Computed values

| Formula | Space group | Case | Functional | Remark | Result | measured |
|---|---|---|---|---|---|---|
| tetragonal CHN | I4mm | at 2 GPa | HSE06+D3 | - | calculated bandgap 8.02 eV | - |
| Y2Pd7Al12 | P-6 | - | r2SCAN meta-GGA | - | E_form -0.81 eV per atom | - |
| Nb9Mo7 | Pm-3m | - | r2SCAN meta-GGA | - | elastic shear modulus 70 GPa; Young's modulus E 189 GPa | - |
| Ba4CaCu2O6(CO3) | Amm2 | - | HSE06 hybrid DFT | - | high-frequency dielectric constant ε∞ 3.72; real part of the refractive index 1.93; n_max − n_min 0.111; normal-incidence reflectivity from ε∞ 0.101; high-frequency polarizability α∞ 30.9 Å³ per formula unit | - |
| Au4GaSn | C2/m | - | r2SCAN meta-GGA | - | calculated fundamental gap including spin–orbit effects 0.00 eV | - |
| MnVWO6 | P-1 | - | r2SCAN+U | - | energy above the hull (EAH) 65 meV per atom; theoretical density 6.33 g cm⁻³ | - |
| MgNbO3F | C2/m | - | r2SCAN meta-GGA | - | K0 121 GPa | - |
| Mg2Ru5AlP2 | P4/mbm | - | r2SCAN meta-GGA | - | EFG Vzz (Mg) 0.56 ×10²¹ V/m²; quadrupole asymmetry parameter for magnesium 0.18; magnitude of the Mg quadrupole coupling constant 2.67 MHz; highest ν_NQR(Mg) 0.797 MHz; EFG Vzz (Al) 1.12 ×10²¹ V/m²; quadrupole asymmetry parameter for aluminum 0.00 | - |
| La8CoIr2 | C2/m | - | r2SCAN meta-GGA | - | K0 40 GPa | - |
| Sc2S3 | Fddd | Li substituting for Sc (site 1 of 2), 1 in 16 | HSE06 hybrid DFT | doubtful: the moment doesn't fit the electron count, so bands are partly filled on this k-mesh | calculated max. energy gap near EF 1.737 eV; calculated HOMO-LUMO gap 0.000 eV; total spin magnetic moment of the cell 1 μ_B; largest local spin magnetic moment μ_spin 0.085 μ_B | undoped Sc2S3 (Fddd): band gap = 2.8 eV |
| AgVTeO6 | P-31c | - | r2SCAN meta-GGA | - | nearest-neighbour V–O distance 1.89 angstrom; nearest-neighbour Te–O distance 1.93 angstrom; nearest-neighbour Ag–O distance 2.43 angstrom | - |
| ordered Sn0.875Ge0.125O2 | Immm | - | r2SCAN meta-GGA | - | electron effective mass along c 0.20 m_0; electron effective mass along a 0.24 m_0; electron effective mass along b 0.24 m_0 | - |
| Ba2Mn2PuN6 | R-3m | - | r2SCAN meta-GGA | - | DOS at the Fermi level (SOC included) 0.17 per eV per atom | - |
| Lu5Re2O12 | C2/m | - | r2SCAN meta-GGA | - | magnitude of ms(Re) with SOC 0.22 μ_B | - |
| AlN(000-1)/TiSb2 interface | - | - | r2SCAN with HSE06 band edges | this method failed its lab check | electron barrier height 2.80 eV; hole barrier height 2.81 eV | - |
| La4Cd2TlIn | R-3m | - | r2SCAN meta-GGA | - | DOS at the Fermi level (SOC included) 0.55 per eV per atom | - |
| Sr12Ag2MgIn | Cmmm | - | MACE-MPA-0 (machine-learned potential) | - | E_form -0.12 eV per atom | - |
| Sr6TeSe5 | C2/m | electrons as charge carriers | HSE06 with spin–orbit coupling | - | peak thermoelectric power factor per relaxation time at room temperature 10 ×10¹⁰ W/(m K² s); peak thermoelectric power factor per relaxation time at 600 K 27 ×10¹⁰ W/(m K² s); peak thermoelectric power factor per relaxation time at 900 K 45 ×10¹⁰ W/(m K² s) | - |
| Ca3MgSn2 | Ibam | - | r2SCAN shifted to the HSE06 gap | - | long-wavelength index of refraction 3.99; high-frequency dielectric constant ε∞ 15.9; index of refraction n for 589 nm light 4.71; long-wavelength Δn 0.087; birefringence at 589 nm 1.882; direct optical absorption onset E_onset at 1 μm⁻¹ 0.84 eV | - |
| Fm-3m SrO(100) on P21/c La2SiO5(100) | - | - | r2SCAN+rVV10 | - | work of separation W_sep 1.15 J/m²; shortest film–substrate distance 2.43 angstrom; interface dipole potential step ΔV -0.06 eV | - |
| CsEu(SO4)2 | P-3 | - | r2SCAN meta-GGA | - | ab-plane effective electron mass 8.7 m_0 | - |
| BaSbF7 | P-1 | - | r2SCAN meta-GGA | - | stiffness matrix element C44 16.0 GPa; stiffness matrix element C55 15.0 GPa; stiffness matrix element C66 13.4 GPa; stiffness matrix element C14 1.0 GPa; stiffness matrix element C15 1.7 GPa; stiffness matrix element C16 -2.6 GPa | - |
| SnO2(100)/perovskite CaSnO3(001) heterostructure | - | - | r2SCAN+rVV10 with HSE06 band edges | - | Ev(SnO2) - Ev(CaSnO3) 0.44 eV; Ec(SnO2) - Ec(CaSnO3) -0.91 eV | - |
| rock-salt BaTe | Fm-3m | at 1 GPa | B3PW91 | - | calculated bandgap 2.33 eV | - |